Formula; Symmetry; Case; Functional; Remark; Result
ZnBeO2; Pna21; -; r2SCAN+rVV10, harmonic; -; "edge wavenumber ratio ν_high/ν_low for the first gap in the r2SCAN lattice vibration spectrum (1 in the absence of a gap) 1.42; zero-point energy (ZPE) calculated with r2SCAN 87.0 meV/atom; DFT (r2SCAN) vibrational entropy at T = 298 K 56.0 J/(mol K)"
MgIr8; -; film, in (110) orientation,, around 12 Å thick, {100} surface in the parent cubic setting, substitutional Co on the outermost Ir sites; PBEsol+DMFT; -; electronic specific heat coefficient 109.53 mJ/(mol K²)
Zr4TiZn(010); Cmmm, no. 65; film thickness 12.9 Å; PBEsol+DMFT; -; electronic specific heat coefficient 29.496 mJ/(mol K²)
CaYGa2; P4/mmm; -; DFT (r2SCAN); -; "hull distance 84 meV/atom; cohesive energy per atom 3.54 eV per atom; electronic density of states at the Fermi level N(EF) 0.47 per eV per atom; bare Sommerfeld coefficient 4.48 mJ/(mol K²); volumetric mass density 4.75 g/cm³"
amorphous Hf68Zr17Al10Si5 oxynitride with 50% N; -; -; r2SCAN+rVV10; a learned potential made the glass; "lattice vibrational entropy at 300 K 2.33 k_B per atom; vibrational zero-point energy 71.8 meV/atom"
Al2B3N4P; Imm2, no. 44; -; DFT-PBEsol; -; "minimum optical phonon frequency ω_min at the Γ point (imaginary modes negative) 210.6 cm-1; average linear thermal expansion coefficient at 300 K 3.143 ppm/K; macroscopic Grüneisen parameter at 300 K 0.865; constant-pressure heat capacity at 300 K 136.7 J/(mol K); entropy at 298.15 K 89.88 J/(mol K)"
Zr2MnZn3; R-3m, no. 166; -; PBEsol+DMFT; -; electronic specific heat coefficient 24.612 mJ/(mol K²)
TiTaNi; Fddd, no. 70; -; DFT (r2SCAN); -; "hull distance 16 meV/atom; cohesive energy per atom 6.02 eV per atom; electronic density of states at the Fermi level N(EF) 0.91 per eV per atom; bare Sommerfeld coefficient 6.45 mJ/(mol K²); volumetric mass density 10.57 g/cm³; ΔEf with SOC -0.257 eV per atom"
L12 ZrRh3; -; -; PBEsol+DMFT; -; electronic specific heat coefficient 8.904 mJ/(mol K²)
ordered SrGa0.5Al1.5; Pmm2, no. 25; -; DFT (r2SCAN); -; "hull distance 18 meV/atom; cohesive energy per atom 3.23 eV per atom; electronic density of states at the Fermi level N(EF) 0.45 per eV per atom; bare Sommerfeld coefficient 3.21 mJ/(mol K²); volumetric mass density 3.27 g/cm³"
Sr2AgAl3; Cm, no. 8; -; DFT (r2SCAN); -; "hull distance 20 meV/atom; cohesive energy per atom 3.15 eV per atom; electronic density of states at the Fermi level N(EF) 0.63 per eV per atom; bare Sommerfeld coefficient 8.94 mJ/(mol K²); volumetric mass density 3.99 g/cm³"
Li2ZnS2; P3m1; -; r2SCAN+rVV10, harmonic, at constant volume; -; r²SCAN-calculated harmonic lattice heat capacity Cv at 298 K 108.5 J/(mol K)